Crystal	Space group	Case	Functional	Result
CaHf₃S₆	No. 148	start: r²SCAN	G0W0 from r²SCAN	hot-electron lifetime at 2 eV (G0W0) 1.8 fs; G0W0 electron inelastic mean free path at 2 eV 0.9 nm; G0W0 electron inelastic mean free path at 5 eV 0.5 nm
Ca₂Si₃	No. 63	-	G0W0 from r²SCAN	hot-electron lifetime at 2 eV (G0W0) 4.8 fs; G0W0 electron inelastic mean free path at 2 eV 2.5 nm; G0W0 electron inelastic mean free path at 5 eV 0.57 nm; G0W0 hole lifetime at 2 eV 5.4 fs; G0W0 hole inelastic mean free path at 2 eV 1.9 nm
Sc₂AuZn	No. 123	-	G0W0 from r²SCAN	hot-electron lifetime at 2 eV (G0W0) 3.5 fs; G0W0 electron inelastic mean free path at 2 eV 1.2 nm; G0W0 electron inelastic mean free path at 5 eV 0.4 nm; G0W0 hole lifetime at 2 eV 2.8 fs; G0W0 hole inelastic mean free path at 2 eV 2.1 nm
TaBeB	No. 12	start: r²SCAN	G0W0 from r²SCAN	hot-electron lifetime at 2 eV (G0W0) 26.6 fs; G0W0 electron inelastic mean free path at 2 eV 15.8 nm; G0W0 hole lifetime at 2 eV 28.5 fs; G0W0 hole inelastic mean free path at 2 eV 9.8 nm; G0W0 electron inelastic mean free path at 5 eV 1.7 nm